1. trigonal tantalum carbosulfide [P3m1], temperature: 300: r2SCAN+rVV10 four-phonon contribution to the total scattering rate of heat-carrying phonons at 300 K (BTE, r2SCAN) 3.5 %, MFP below which phonons contribute 50% of κ_lat at 300 K (r²SCAN, BTE) 152.9 nm